DFT results

According to DFT-r2SCAN, KMg6AlGe3O13(OH)F (P-1) has a mean specific surface energy of the Wulff polyhedron of 0.63 J m⁻², a fraction of the Wulff shape covered by the predominant {hkl} family of 70 %, a Wulff shape flatness of 4.18, a degree of elongation of the equilibrium particle shape of 1.09, a sphericity of the equilibrium crystal shape of 0.64 and a formation energy of a 5 nm nanoparticle of -2.484 eV atom⁻¹.
According to DFT-r2SCAN, FeB-type manganese monoboride (Pnma) has a mean specific surface energy of the Wulff polyhedron of 2.75 J m⁻², a fraction of the Wulff shape covered by the predominant {hkl} family of 30 %, a Wulff shape flatness of 1.05, a degree of elongation of the equilibrium particle shape of 1.05, a sphericity of the equilibrium crystal shape of 0.94 and a formation energy of a 5 nm nanoparticle of -0.285 eV atom⁻¹.
At the r2SCAN+rVV10 level, CsSc2S3 (P-3m1) shows a mean specific surface energy of the Wulff polyhedron of 0.52 J m⁻², a fraction of the Wulff shape covered by the predominant {hkl} family of 81 %, a Wulff shape flatness of 1.22, a degree of elongation of the equilibrium particle shape of 1, a sphericity of the equilibrium crystal shape of 0.84 and a formation energy of a 5 nm nanoparticle of -1.952 eV atom⁻¹.